## monoclinic KSbSe$_2$ [Cc]
r2SCAN+rVV10 results
ΔH$_f$: -0.78 eV atom⁻¹

## rhombohedral Pb$_2$NiWO$_6$ (lead nickel tungstate) [R3]
r2SCAN+U results
ΔH$_f$: -1.70 eV atom⁻¹

## monoclinic LuBiF$_6$ [P2$_1$/m]
r²SCAN results
ΔH$_f$: -3.50 eV atom⁻¹

## hexagonal CoO (cobaltous oxide) [P6$_3$/mmc]
r2SCAN+U results
ΔH$_f$: -1.13 eV atom⁻¹
expt.: CoO (Fm-3m): formation enthalpy = -57.5 kcal/mol (291 K)

## rhombohedral Na$_7$Fe$_6$O$_{13}$ [R$\bar{3}$]
r2SCAN+U results
ΔH$_f$: -1.65 eV atom⁻¹

## rhombohedral ordered Sn$_{0.25}$Ge$_{0.375}$Si$_{0.375}$ [R3m]
PBEsol results
ΔH$_f$: 0.10 eV atom⁻¹

## Cs2HgGeO4 [#82]
r2SCANh results
ΔH$_f$: -1.48 eV atom⁻¹

## rhombohedral Sc$_2$NbMoC$_4$ [R$\bar{3}$m]
r²SCAN results
ΔH$_f$: -0.59 eV atom⁻¹